Simulation summary

Be2CdMgTe4 (No. 7) | r²SCAN+rVV10 | ΔHf -0.59 eV atom⁻¹
LaYGeCl2 (P3m1) | r²SCAN+rVV10 | V/N 28.1 Å3/atom
MoAgCl6 (R-3), +2% uniaxial strain along [1-100], other dimensions held | hybrid DFT (HSE06) (remark: doubtful) | calculated VBM–CBM gap 0.81 eV
Mg4O5Zn (No. 139), -1.2% (001) biaxial strain | rigid-ion Morse (force field) | V/N 9.3 Å3/atom
PdSe3Sn (No. 12) | r²SCAN+SOC (remark: The undoped crystal's own electrons and holes change the coefficient by 10 μV/K or more up to 10¹⁹ per cm³ at 900 K, and the second set's often at heavier doping and lower temperature too. Those values hang on the gap, and on giving electrons and holes the same relaxation time. r2SCAN usually makes a gap too narrow) | intrinsic electrical conductivity in the most conductive direction divided by the relaxation time at 600 K 0.0024 ×10¹⁸ per Ω m s | intrinsic electrical conductivity in the most conductive direction divided by the relaxation time at 900 K 0.059 ×10¹⁸ per Ω m s | intrinsic conductivity per relaxation time σ/τ at 600 K along the second most conductive axis 0.0022 ×10¹⁸ per Ω m s | intrinsic conductivity per relaxation time σ/τ at 900 K along the second most conductive axis 0.057 ×10¹⁸ per Ω m s | undoped σ/τ along the least conducting axis at 600 K 0.0010 ×10¹⁸ per Ω m s | undoped σ/τ along the least conducting axis at 900 K 0.026 ×10¹⁸ per Ω m s
AuBa2Ca (No. 38) | MACE-MPA-0 (machine-learned potential) (remark: doubtful: it relaxed to a cell whose proportions differ from the given one's by over 8%) | wavenumber of the lowest-lying optical phonon at the Brillouin zone centre (negative if imaginary) 44.22 cm⁻¹
MnO6Sc2V (No. 1) | r²SCAN+U | cv at 298 K 0.656 kJ/(kg K)
Nb4O15Sr5 (No. 165) | hybrid DFT (HSE06) | ion-clamped dielectric constant 4.24 | refractive index n 2.06 | linear birefringence 0.127 | sub-bandgap reflectance 0.120 | electronic polarizability 39.6 Å³ per formula unit
ZrNbGaC (P63mc) | HSEsol+SOC | density of states within about 0.2 eV of the Fermi energy 0.231 states/eV per atom
Ga2Ru (No. 70) | DFT (r2SCAN) | Ga quadrupolar coupling magnitude 29.6 MHz | highest nuclear quadrupole resonance frequency of gallium 14.9 MHz
orthorhombic Ge2ON2(110)/cubic argon(110) heterojunction | r²SCAN+rVV10 with HSE06 band edges | Ev(Ge2ON2) - Ev(Ar) 3.16 eV | Ec(Ge2ON2) - Ec(Ar) -2.79 eV
Ba12Ga3O4 (No. 204) | r²SCAN+rVV10 | g(EF) 0.44 per eV per atom
C4H10N4O2 (P-1) | r²SCAN+rVV10 | energy separation between the two highest valence bands 0.16 eV
Cl4LiSc (No. 10) | r²SCAN+rVV10 | E above hull 17 meV atom⁻¹ | cohesion energy 4.21 eV atom⁻¹ | calculated density 2.39 g/cm^3
Mn2Co3Au3 (Pmmm) | hybrid DFT (HSE06) (remark: doubtful: it relaxed to a cell whose proportions differ from the given one's by over 8%) | ΔHf -0.26 eV atom⁻¹
AgBC4N4 (silver tetracyanoborate) (No. 215), uniaxial [001] strain of -0.8% | HSE06+BSE | binding energy Eb of the lowest-energy direct exciton 1.932 eV | spectral position of the lowest-energy bright exciton 4.317 eV | refractive index at 589 nm including excitonic effects 1.712